Computed values

| formula | space group | case | theory | result |
|---|---|---|---|---|
| Sr$_2$AuO$_2$F | R$\bar{3}$m, no. 166 | - | r2SCAN | mean atomic volume 19.1 Å³ per atom |
| tetragonal rutile SnO$_2$ | - | complex formed by a F-on-O substitution and an O vacancy | r2SCAN | minimum computed energy of the pair at 4.12 Å relative to the pair at its shortest separation (total charge +3) 0.35 eV; minimum computed energy of the pair at 4.13 Å relative to the pair at its shortest separation (total charge +3) 0.47 eV; minimum computed energy of the pair at 4.71 Å relative to the pair at its shortest separation (total charge +3) -0.02 eV; minimum computed energy of the pair at 4.76 Å relative to the pair at its shortest separation (total charge +3) -0.12 eV |